* Sn2Ru2LaSc [P4mm, tetragonal]: DFT (LDA) volume of the unit cell (Z = 1) 132.7 Å³
* vacancy-ordered double perovskite MoRb2Cl6: DFT-PBEsol conventional cell volume 963.4 Å³, number of atoms in the cell 36
* Bi8Ni3Tb4 [P-4m2, tetragonal]: DFT-PBE cell volume (15 atoms) 387.8 Å³, volume per atom 25.85 Å³
* CrGe4 [P-3m1, trigonal]: DFT-r2SCAN volume of the unit cell (Z = 16) 1670 Å³